r²SCAN predicts that Ca3Zr2O7 in Cmc21 has a depth of the self-trapped electron's level of 0.91 eV, an electron self-trapping energy of 0.18 eV and a self-trapping energy of an electron on a metal or metalloid of 0.18 eV.
r²SCAN gives SrZrSi3O9 in P-6c2 (at 300 K) a cubic forces at classical thermal displacements percent of harmonic of 13, a four phonon percent of heat carrying phonons scattering of 8 and a tunnelling percent of conductivity of 14.
r²SCAN predicts that BaRuP in P4/nmm has a plasma energy of 2.4 eV, a root mean square Fermi speed of 0.31 ×10⁶ m/s, a coupling weighted logarithmic mean phonon energy of 15 meV, a coupling weighted root mean square phonon energy of 22 meV, a lambda times mean square phonon energy of 120 meV² and a phonon energy below which half of lambda lies of 14 meV.
r²SCAN gives monoclinic Pd8P2Te in C2/m a permittivity at 633 nm (ε1) of -5.3 and a permittivity at 633 nm (ε2) of 15.
r2SCAN+U gives tetragonal K4ScPu3O12 in I4/m a magnetisation of 0.039 T.
r2SCAN+rVV10 gives Cmce Bi2TeO6(010) on Ibam Na3AgO2(001) a work of separation of 0.84 J/m² and a shortest distance across of 2.23 Å.
r2SCAN+rVV10 predicts that a Sn(110)/ZrGe(010) stack has a work of separation of 1.70 J/m², a shortest distance across of 2.62 Å and a contact potential of 0.970 eV.
PET-OMAD-S (machine-learned potential) predicts that NbIrSn in F-43m has a volume of 19.6 Å³/atom.
r²SCAN predicts that tetragonal FrKN4 in I4_1/amd has a field gradient Vzz (Fr) of 2.85 ×10²¹ V/m², a field gradient's asymmetry (Fr) of 0.00, a field gradient Vzz (K) of 1.89 ×10²¹ V/m², a field gradient's asymmetry (K) of 0.00, a quadrupole coupling size (K) of 2.75 MHz and a highest NQR line (K) of 1.38 MHz.
r2SCAN+rVV10 gives cubic La3GdO in Pm-3m a permittivity at 633 nm (ε1) of -11 and a permittivity at 633 nm (ε2) of 17.
r²SCAN gives orthorhombic Sc2CoNiGa4 in Amm2 a unscreened plasma energy of free electrons of 4.02 eV, a least unscreened plasma energy over polarisations of 3.40 eV, a lowest plasmon of 15.17 eV, a plasmonic quality −ε1/ε2 at 633 nm of 0.04, a sunlight absorbed by an opaque piece of 45 % and a daylight through a 10 nm film of 25 %.
r2SCAN+U predicts that Fe2In2O7 in Fd-3m has a mean Bader charge (Fe) of 2.00 e, a mean Bader charge (In) of 2.02 e and a mean Bader charge (O) of -1.15 e.
strained cells' levels (r2SCAN, without spin-orbit coupling) predicts that BiIrS in P213 has a holes' deformation potential of 2.2 eV.
r²SCAN predicts that LiNpSb2 in P4/nmm has a largest atomic moment of 3.84 μB, a magnetisation of 0.00 T, a size of the spin polarisation at Fermi level of 0.00 % and a lead of parallel spins over the best other order of -160 meV per magnetic atom.
r²SCAN gives monoclinic SmMoO4F in P2_1/c an energy of formation of -3.06 eV/atom.
r²SCAN predicts that YAgW2O8 in C2/m has a highest mode slope of 4.2 cm-1/GPa, a highest mode Gruneisen parameter of 0.51, a least Gruneisen parameter of modes from 50 cm-1 of 0.06 and a bulk modulus of 114 GPa.